tetragonal BeZn3S4 in I-42m was studied in r²SCAN, where its bulk modulus B equals 83 GPa. monoclinic Mg2Si2Bi3Sb in C2 was studied in SevenNet-l3i5 (machine-learned potential), where its bulk modulus B equals 39 GPa. monoclinic MnV2P2O8 in P21/c was studied in r2SCAN+U, where its bulk modulus B equals 95 GPa. TiTaP2 in P-3m1 was studied in r²SCAN, where its bulk modulus B equals 165 GPa.